With r2SCAN+rVV10, we obtain for Rb2Pd3S4 (Fmmm) a magnetic moment of 0.00 μB/formula unit. Calculations on orthorhombic GdNiSn (Pnma, orthorhombic) with r2SCAN meta-GGA yield a net moment per formula unit of 0.00 μB.